We ran r2SCAN+rVV10 on Cl$_{5}$GeKSr in C2/c and found that its average K Bader charge is 0.88 e, its average Sr Bader charge is 1.63 e, its average Ge Bader charge is 1.16 e and its average Cl Bader charge is -0.73 e.
When CoNi$_{4}$Pd$_{3}$ in I4/mmm is calculated with r²SCAN, the average Co Bader charge is 0.34 e, the average Ni Bader charge is 0.16 e and the average Pd Bader charge is -0.33 e.
When CuIn$_{4}$Y$_{5}$ in P4/mmm is calculated with r²SCAN, the average Y Bader charge is 1.42 e, the average Cu Bader charge is -1.56 e and the average In Bader charge is -1.39 e.
We ran r²SCAN on CoGa$_{4}$Zn in Ibam and found that its average Co Bader charge is -0.56 e, its average Zn Bader charge is 0.01 e and its average Ga Bader charge is 0.14 e.
We ran r²SCAN on Ag$_{2}$BiF$_{8}$Zn in P2/m and found that its average Ag Bader charge is 1.07 e, its average Bi Bader charge is 2.25 e, its average Zn Bader charge is 1.53 e and its average F Bader charge is -0.74 e.
When C$_{9}$H$_{9}$NO$_{5}$S in P-1 is calculated with r2SCAN+rVV10, the average C Bader charge is 0.17 e, the average H Bader charge is 0.28 e, the average O Bader charge is -1.33 e, the average N Bader charge is -1.37 e and the average S Bader charge is 3.95 e.
When CrFeSb$_{4}$ in P2/m is calculated with r²SCAN, the average Cr Bader charge is 0.71 e, the average Fe Bader charge is 0.12 e and the average Sb Bader charge is -0.21 e.
We ran r2SCAN+rVV10 on Li$_{2}$NaSe$_{4}$V in I-42m and found that its average Na Bader charge is 0.87 e, its average Li Bader charge is 0.89 e, its average V Bader charge is 1.49 e and its average Se Bader charge is -1.03 e.